DFT results

Q: What does rev-vdW-DF2 give for Sn2SSe in Amm2?
A: The unit cell volume (8 atoms) is 203.8 Å³.

Q: What does r²SCAN give for Cs2AlGaH4 in Pm?
A: The cell volume (8 atoms) is 185.0 Å³.

Task: estimate the SCAN+rVV10 result for trigonal ScSiTe3 in P-31m, No. 162.
Answer: unit cell volume (Z = 2) 306.4 Å³

Task: estimate the MACE-MPA-0+D3(BJ) (machine-learned potential) result for monoclinic YTaO4 in P21/c, No. 14.
Answer: cell volume (24 atoms) 302.2 Å³

Q: What does r²SCAN give for rhombohedral MoO3 in R-3c, No. 167?
A: The cell volume V (hexagonal axes) is 305.3 Å³ and the number of formula units Z is 6.

Task: estimate the PBEsol result for Y2ScInN4 in Cmmm.
Answer: volume of the unit cell (16 atoms) 210.9 Å³

Q: What does PET-MAD-S 1.6 (machine-learned potential) give for hexagonal Ta3ZrN4 in P-6m2, No. 187?
A: The cell volume V is 88.85 Å³ and the number of formula units Z is 1.

Task: estimate the GFN1-xTB (tight binding) result for In5PAs4 in I-4.
Answer: unit cell volume (20 atoms) 555.1 Å³ and volume per atom 27.75 Å³

Q: What does PBEsol give for trigonal Hf3Ta2VN6 in P3m1, No. 156 (remark: doubtful)?
A: The conventional cell volume is 126.6 Å³, the number of atoms in the cell is 12 and the volume per atom is 10.55 Å³.

Task: estimate the r²SCAN+rVV10 result for NaGeNSe in Pca21.
Answer: unit cell volume (16 atoms) 286.2 Å³

Q: What does r²SCAN give for tetragonal La2Zr3Ru2SnTe in P4/nmm, No. 129?
A: The volume of the unit cell (Z = 2) is 453.6 Å³.

Q: What does CHGNet 0.3.0 (machine-learned potential) give for Mn2S3 in R-3c (remark: not the ground state)?
A: The unit cell volume (hexagonal axes, 30 atoms) is 440.8 Å³.

Task: estimate the r²SCAN+rVV10 result for KTe3 in C2/m.
Answer: unit cell volume 325.2 Å³ and number of formula units Z 2

Task: estimate the PET-MAD-S 1.6 (machine-learned potential) result for monoclinic In2TaNbO8 in P2, No. 3.
Answer: unit-cell volume 144.4 Å³, number of formula units Z 1 and volume per atom 12.04 Å³

Q: What does r²SCAN give for Tm2AlB6 in Pbam?
A: The volume of the unit cell (36 atoms) is 374.4 Å³.

Task: estimate the SevenNet-l3i5+D3(BJ) (machine-learned potential) result for monoclinic In3GaAl2P4As2 in Cm, No. 8.
Answer: unit-cell volume (Z = 2) 566.1 Å³

Q: What does PET-MAD-S 1.6 (machine-learned potential) give for hexagonal Mg4CuPdGe2 in P-6m2, No. 187?
A: The unit cell volume (Z = 1) is 142.1 Å³.

Task: estimate the r²SCAN result for ilmenite CdSnO3 in R-3, No. 148.
Answer: cell volume V (hexagonal axes, Z = 6) 390.3 Å³

Q: What does PBEsol give for orthorhombic MnFePtNi5 in Pmm2, No. 25?
A: The unit cell volume is 91.16 Å³, the number of atoms in the cell is 8 and the volume per atom is 11.40 Å³.

Task: estimate the r²SCAN+rVV10 result for orthorhombic PbICl in Pnma, No. 62.
Answer: unit cell volume 361.4 Å³ and number of formula units Z 4

Q: What does r²SCAN+rVV10 give for monoclinic Ca2YPaSb4 in P2/m, No. 10?
A: The cell volume V (8 atoms) is 246.9 Å³.

Task: estimate the HSE06 result for orthorhombic ScMnSi in Pnma, No. 62.
Answer: volume of the unit cell 210.0 Å³ and number of atoms in the cell 12

Task: estimate the MACE-MPA-0 (machine-learned potential) result for PdCuAsO in P4/nmm.
Answer: cell volume V (8 atoms) 137.1 Å³

Q: What does r²SCAN+rVV10 give for tetragonal Y5SiS4 in I4/m, No. 87?
A: The volume of the unit cell is 435.6 Å³ and the number of atoms in the cell is 20.

Q: What does rMS-RPBEl give for hexagonal Sc2Se in P63/mmc, No. 194?
A: The unit cell volume (6 atoms) is 140.6 Å³ and the volume per atom is 23.44 Å³.

Task: estimate the PBEsol result for rhombohedral Ga2PSb in R3m, No. 160.
Answer: cell volume V (hexagonal axes) 290.3 Å³, number of formula units Z 3 and volume per atom 24.19 Å³

Q: What does r²SCAN give for monoclinic K3Cd2RhO6 in C2/m, No. 12?
A: The volume of the conventional unit cell is 342.5 Å³ and the number of atoms in the cell is 24.

Task: estimate the r²SCAN result for tetragonal YMg3Cu in I4mm, No. 107.
Answer: volume of the unit cell 226.0 Å³ and number of atoms in the cell 10

Task: estimate the PBEsol result for monoclinic HfNb3Si2Ge2 in Pm, No. 6.
Answer: volume of the unit cell 129.4 Å³, number of atoms in the cell 8 and volume per atom 16.17 Å³

Q: What does PBE give for monoclinic NaTiSi2O6 in C2/c, No. 15?
A: The cell volume V (40 atoms) is 446.8 Å³ and the volume per atom is 11.17 Å³.

Task: estimate the BEEF-vdW result for monoclinic Ca2Bi3 in C2/m, No. 12.
Answer: volume of the unit cell (10 atoms) 340.3 Å³ and volume per atom 34.03 Å³

Q: What does r²SCAN give for rhombohedral Ni3Cu in R-3m, No. 166?
A: The conventional cell volume (hexagonal axes, Z = 3) is 129.0 Å³ and the volume per atom is 10.75 Å³.